First-principles data

Crystal, Symmetry, Theory, Result
CuGaW2O8, #15, DFT (r2SCAN), nearest neighbours (W–O) 1.80 Å; nearest neighbours (Ga–O) 1.94 Å; nearest neighbours (Cu–O) 2.08 Å
Fe2CoGe, #216, DFT (r2SCAN), nearest neighbours (Fe–Co) 2.46 Å; nearest neighbours (Fe–Fe) 2.46 Å; nearest neighbours (Fe–Ge) 2.46 Å
Pd8Si2S, #12, DFT (r2SCAN), nearest neighbours (Pd–Si) 2.34 Å; nearest neighbours (Pd–S) 2.48 Å
BaSrMgSe3, Pnma, r2SCAN+rVV10, nearest neighbours (Mg–Se) 2.52 Å; nearest neighbours (Sr–Se) 3.21 Å; nearest neighbours (Ba–Se) 3.23 Å
Ti6VRh5, #65, DFT (r2SCAN), nearest neighbours (Ti–V) 2.63 Å; nearest neighbours (Ti–Rh) 2.65 Å
RbLuO2, #194, DFT (r2SCAN), nearest neighbours (Lu–O) 2.26 Å; nearest neighbours (Rb–O) 2.88 Å
Nb6TeSe2, #12, r2SCAN+rVV10, nearest neighbours (Nb–Se) 2.65 Å; nearest neighbours (Nb–Nb) 2.82 Å; nearest neighbours (Nb–Te) 2.83 Å
UI4Br, P-1, r2SCAN+rVV10, nearest neighbours (U–Br) 2.62 Å; nearest neighbours (U–I) 2.86 Å